Simulation summary

FeVMoO7 (space group P-1, No. 2), evaluated at temperature T = 300 K by r²SCAN+U → isochoric heat capacity 2.12 MJ/(m³ K)
ZnSc2ZrN4 (space group I-4, No. 82) by PBEsol0 → lowest optical phonon at the zone centre (negative if imaginary) 170.7 cm⁻¹
Ac2O2(SO4) (space group C2/c) by HSE06 hybrid DFT → calculated least direct gap 6.54 eV, calculated band gap with spin-orbit coupling 6.23 eV, calculated least direct gap with spin-orbit coupling 6.43 eV
Zr2Co3Sn (space group P6_3/mmc, No. 194) by r2SCAN meta-GGA → largest spin moment within a sphere 1.78 μB, best other order less best altermagnet -114 meV per magnetic atom